Calculated properties

## Sr(ClO4)2·9H2O (Cmcm, orthorhombic)
r2SCAN+rVV10 results
nearest neighbours (H–O): 0.97 Å
nearest neighbours (Cl–O): 1.44 Å
nearest neighbours (Sr–O): 2.60 Å